Calculated properties

compound & space group & method & remark & result \\
\hline
TiRh₂Cu & P4/mmm & r²SCAN & - & net moment 0.00 μB/formula unit \\
Th2CO2 & P-3m1 & r²SCAN & - & total spin moment 0.00 μB per formula unit \\
BaSrGdBiO6 & P-1 & r²SCAN & the magnetic order is undecided & net magnetic moment 0.00 μB per formula unit \\
Ti₈Fe₇Al₁₅ & Imm2 & PBE & another spin order may be lower & total magnetic moment 0.9 μB/formula unit \\
NaFeTiF₆ & P321 & r²SCAN & another spin order may be lower & total magnetic moment 2.33 μB/formula unit \\
Tb2ZrSe5 & Pnma & r²SCAN & 4f moments left out & total spin moment 0.00 μB/formula unit \\
SrCaZnP2 & Cmc21 & r²SCAN & - & magnetic moment per formula unit 0.00 μB \\
CsRbGaAlSe₄ & C2 & r²SCAN & - & magnetic moment 0.00 μB per formula unit \\
Cs2PtAs2 & Cmme & r²SCAN & - & magnetic moment 0.00 μB per formula unit \\
Ti₂CN & C2/m & r²SCAN & - & magnetic moment 0.00 μB/formula unit \\
PbMg(CO₃)₂ & R-3 & r2SCAN+rVV10 & - & magnetic moment 0.00 μB/formula unit \\
LiYZrON2 & R3m & r2SCAN+rVV10 & - & magnetic moment 0.00 μB per formula unit \\
NaRuO₃ & C2/m & r2SCAN+rVV10 & - & total magnetic moment 0.00 μB per formula unit \\
Pt₂B & P6₃/mmc & PBE & - & net magnetic moment 0.00 μB/formula unit \\
Cd₂OBr₂ & I-4m2 & r²SCAN & - & total spin moment per formula unit 0.00 μB \\
Sc₅Pt₄Ge₆ & Immm & r²SCAN & - & total magnetic moment per formula unit 0.00 μB \\
Hf5TaC4 & C2/m & r²SCAN & - & total moment μ_tot 0.00 μB per formula unit \\
KMo₃Te₃ & P6₃/m & r2SCAN+rVV10 & - & magnetic moment per formula unit 0.00 μB \\
MnGa₂S₄ & P-3m1 & r2SCAN+rVV10 & not the ground state & net magnetic moment 5.00 μB/formula unit \\
CaNi₂F₈ & I422 & PBE+U & another spin order may be lower & total moment μ_tot 2.00 μB per formula unit \\
CuZn5O6 & P3m1 & WC & - & total magnetic moment 0.03 μB per formula unit \\
PdZr₈P₄Se₈ & R3m & r²SCAN & - & net magnetic moment 0.00 μB per formula unit \\
C₂NCl₃ & R3m & r2SCAN+D4 & - & magnetic moment 0.00 μB/formula unit \\
HfMo2TiO8 & Pmmm & PBEsol & another spin order may be lower & magnetic moment per formula unit 3.99 μB \\
VPO₄ & P3₁21 & r2SCAN+U & - & net magnetic moment 2.00 μB/formula unit \\
CsCl-type TiAu & - & r²SCAN & another spin order may be lower & total spin moment 1.11 μB/formula unit \\
CaAl₂O₄-II & - & r²SCAN & - & total magnetic moment per formula unit 0.00 μB \\
Ti₃Ge₇WTcF₃₂ & Cm & r2SCAN+U+rVV10 & the magnetic order is undecided & total spin moment 3.00 μB/formula unit \\
AgHF₃ & Pnma & r²SCAN & - & total spin moment 0.00 μB per formula unit \\
Mn₂Co₃Ge & R-3m & r²SCAN & - & total magnetic moment 12.8 μB/formula unit \\
Li₂V₃BiO₈ & C2/c & PBE+U & - & M_tot per f.u. 0.00 Bohr magnetons \\
MnFeCo₃Ni₃ & P-4m2 & vdW-DF & another spin order may be lower & magnetic moment 11.25 μB/formula unit \\